DFT results

ZrAg₄As₃ in #139 by r2SCAN+rVV10 → density ρ 7.86 g/cm^3, decomposition energy (negative if stable) 293 meV per atom, E_coh 3.56 eV/atom, DOS(EF) 0.42 per eV per atom
Ag₃PdSc₃O₈ in #12 by r2SCAN shifted to the HSE06 gap → calculated absorption edge offset above Eg 0.16 eV, direct optical absorption onset E_onset at 10 μm⁻¹ 3.06 eV, direct optical absorption coefficient α at λ = 589 nm 0.00 per μm, ideal solar conversion efficiency of a 0.5 micron thick PV cell without phonon-assisted absorption 12.6 %